formula; functional; remark; energy of formation [eV/atom]
non-crystalline Si0.47Al0.3Y0.23O1.42N0.21; r²SCAN; a learned potential made the glass; -2.918
non-crystalline SiO2-La2O3-Al2O3-TiO2 (24.5 mol% La2O3, 6.5 mol% TiO2 and 4.5 mol% Al2O3, balance SiO2); r²SCAN; a learned potential made the glass; -3.278
non-crystalline S64Sb24Si12; r2SCAN+D3; "a learned potential made the glass; the network and its density may be an artifact of the potential"; -0.372